First-principles data

## Mg2CdZnO4 in No. 156, (11-20) surface plane, t_film = 6.7 Å
PBEsol results
surface electron affinity χ: 4.07 eV

## BaPdS2 in Cmcm, (010) surface, ending in Ba over 2 S, from the bulk band edges
HSE06 results
surface electron affinity χ: 2.88 eV

## AgPdAuF6 in P42nm, (110) surface, ending in F over 2 F, from the bulk band edges
r2SCAN results
surface electron affinity χ: 6.72 eV

## SrAu2O4 in No. 88, (121) surface plane, outermost layer O, subsurface O and Sr, from the bulk band edges
r2SCAN results
surface electron affinity χ: 3.93 eV

## HfSn2S6 in No. 162, 2D sheet, 2 ML
LDA results
surface electron affinity χ: 6.11 eV

## Mo2Se3Te, S-on-Se substitution (S_Se) (site 2 of 3) in a sheet, substitution level 1/18
PBEsol results
remark: doubtful
electron affinity χ: 4.03 eV

## MgCd3Te4 in P-43m, (110) surface, ending in Cd2Te2 over MgCdTe2, from the bulk band edges
HSE06 results
surface electron affinity χ: 3.97 eV

## ScSe2 in No. 2, (010) surface plane, outermost layer Se, subsurface Se and Sc, from the bulk band edges
r2SCAN+rVV10 results
surface electron affinity χ: 4.97 eV

## antiperovskite Na3OCl, (110) surface plane, outermost layer half a layer of Na, subsurface NaOCl, from the bulk band edges
r2SCAN results
surface electron affinity χ: 0.39 eV

## Cs3K2AuAs2, slab cut parallel to the (11-20) plane, ≈9-Å-thick layer with the outermost Au substituted by Ag, indices in the ordered crystal's lattice basis
HSE06 results
electron affinity χ: 1.94 eV

## GaAlS3 in No. 36, 2D sheet, 2 ML
HSEsol results
surface electron affinity χ: 3.58 eV

## MgS2 in No. 205, (001) surface plane, t_film = 9.1 Å
HSE06 results
surface electron affinity χ: 2.65 eV